r2SCAN+rVV10 gives Li1 N4 Re1 Sr2 (space group P2₁/m) a cell volume V of 235.0 Å³ and a number of atoms in the cell of 16.
MACE-MPA-0 (machine-learned potential) gives Cu1 Ni2 Pt1 (space group P4/mmm) a unit cell volume of 49.63 Å³ and a number of atoms in the cell of 4.
DFT-PBEsol predicts that B2 Cd3 O14 P2 Zn3 (space group P1) has a unit-cell volume of 289.1 Å³, a number of formula units Z of 1 and a volume per atom of 12.05 Å³.
DFT-r2SCAN predicts that LiZr4TiGe4 (space group P4/m) has a cell volume V of 184.2 Å³ and a number of atoms in the cell of 10.
DFT-PBEsol predicts that LiCuB2C2 (space group P-3m1) has a cell volume V of 46.79 Å³, a number of formula units Z of 1 and a volume per atom of 7.798 Å³.
DFT-r2SCAN predicts that Cu1 Sb3 Ta2 (space group P4̄m2) has a volume of the unit cell of 118.1 Å³ and a number of atoms in the cell of 6.
LAK gives C2 Hf1 Sc3 Sn2 (space group P3m1) a unit cell volume of 148.0 Å³, a number of atoms in the cell of 8 and a volume per atom of 18.50 Å³.
DFT-PBEsol predicts that bismuth arsenide (space group R3m) has a volume of the unit cell (hexagonal axes, 6 atoms) of 162.9 Å³.